Computed values

| Crystal | Symmetry | Theory | ω_upper/ω_lower of the lowest phonon gap (MLIP, 1 if none) | ZPE (MLIP) [meV/atom] | S_vib (298 K, MLIP) [J/(mol K)] |
|---|---|---|---|---|---|
| Mg2La2Te5 | No. 115 | PET-MAD, harmonic, on a structure that the potential relaxed and DFT didn't | 1.58 | 22.4 | 388.8 |